Reported measurements

[experimental] NbN0.835 (45.5 at.% N, nitrided powder): Sommerfeld coefficient = 3.01 mJ/(mol K²)
[experimental] Ta: Sommerfeld coefficient = 5.7 mJ/(mol K²)